CoNi₂Sc₆ (Immm) by r2SCAN meta-GGA → unit cell volume (Z = 4) 673.9 Å³, volume per atom 18.72 Å³
CoN₄Sc₂V (Pmn2₁) by r2SCAN meta-GGA → unit cell volume (Z = 2) 160.6 Å³
MoAlSi (P3212) by r2SCAN meta-GGA → unit cell volume 127.4 Å³, number of formula units Z 3, volume per atom 14.16 Å³
La₂Na₂O₃Se (Imm2) by DFT (PBE) → unit cell volume 353.0 Å³, number of formula units Z 2
orthorhombic dicalcium silicide by r2SCAN+rVV10 → unit cell volume 327.0 Å³, number of atoms in the cell 12, volume per atom 27.25 Å³
Li2CuAsS4 (Pc) by PET-MAD-S 1.6 (machine-learned potential) → unit cell volume 315.3 Å³, number of formula units Z 2
Gd₂NbO₈Ta (P2) by SevenNet-0 (machine-learned potential) → unit cell volume 156.0 Å³, number of formula units Z 1
NiPd₄Sb₃Sr₂ (P4̄m2) by r2SCAN meta-GGA → unit cell volume 220.4 Å³, number of atoms in the cell 10, volume per atom 22.04 Å³
TaPtTl (F-43m) by DFT-LDA → unit cell volume 237.4 Å³, number of formula units Z 4
Hf₄Rh₇Si₆ (Im3̄m) by r2SCAN meta-GGA → unit cell volume 511.0 Å³, number of atoms in the cell 34
SrCuAtO6 (P312) by r2SCAN+U → unit cell volume (Z = 1) 129.3 Å³
MgPt₆W (Fm3̄m) by r2SCAN meta-GGA → unit cell volume (Z = 4) 484.5 Å³
AsPd₃Se (C2/m) by DFT (PBEsol) → unit cell volume 348.1 Å³, number of formula units Z 4
Mo₇Ta (P4/mmm) by r2SCAN meta-GGA → unit cell volume (8 atoms) 127.6 Å³
AlB₅N₆ (P6̄2m) by PBE+D3(BJ) → unit cell volume 116.3 Å³, number of formula units Z 1, volume per atom 9.694 Å³
Mo₂NbTa (Fm3̄m) by DFT (PBE) → unit cell volume 270.7 Å³, number of atoms in the cell 16
Hg₃SSe₂ (P3m1) by AM05 → unit cell volume (Z = 1) 168.7 Å³
CCrTi (P4/nmm) by r2SCAN+rVV10 → unit cell volume 64.52 Å³, number of formula units Z 2
Cd₂SSe (P3m1) by PBE+D3(BJ) → unit cell volume 106.9 Å³, number of formula units Z 1
shcherbinaite (vanadium pentoxide) by DFT (PBE) → unit cell volume 201.7 Å³, number of atoms in the cell 14, volume per atom 14.41 Å³
HMoO₆V (Cm) by r2SCAN meta-GGA → unit cell volume (Z = 2) 228.8 Å³
AuGeSc (P6₃mc) by r2SCAN meta-GGA → unit cell volume (Z = 2) 111.9 Å³
Mn2Co4GaTe (P4/mmm) by r2SCAN meta-GGA → unit cell volume 99.60 Å³, number of formula units Z 1, volume per atom 12.45 Å³
orthorhombic cesium lead chloride (Pnma) by r2SCAN+rVV10 → unit cell volume (Z = 4) 691.2 Å³
InGa5Sb6 (Cm) by PET-MAD-S 1.6 (machine-learned potential) → unit cell volume 718.0 Å³, number of atoms in the cell 24, volume per atom 29.92 Å³
Cd₂Pb₆SSe₆Te (I4mm) by DFT (PBEsol) → unit cell volume (32 atoms) 870.9 Å³
KAgF₃ (potassium trifluoroargentate(II)) (Pnma) by DFT (PBEsol) → unit cell volume 315.2 Å³, number of formula units Z 4, volume per atom 15.76 Å³
Co₅Cu₃ (Pmm2) by DFT (PBE) → unit cell volume 90.36 Å³, number of formula units Z 1
Pt4ZnAu3 (Fmm2) by DFT (PBEsol) → unit cell volume 498.3 Å³, number of formula units Z 4
Cr₂AlC (chromium aluminum carbide) (C2/m) by DFT (PBEsol) → unit cell volume 87.76 Å³, number of formula units Z 2
ZrMoSe3Te (P3m1) by BEEF-vdW → unit cell volume 153.5 Å³, number of formula units Z 1
Hg2ZnTe3 (I4/mmm) by MACE-MPA-0 (machine-learned potential) → unit cell volume (Z = 2) 335.9 Å³